- tetragonal Cu4Hg8Ga3IrS16 in I-4, no. 82: r²SCAN magnetic moment per formula unit 0.00 μB